Q: What does DFT (PBEsol) give for In in P6_3/mmc, #194?
A: The conventional cell volume (4 atoms) is 102.5 Å³.

Q: What does r2SCAN meta-GGA give for marcasite FeTe2 in Pnnm, #58?
A: The conventional cell volume is 126.9 Å³ and the number of formula units Z is 2.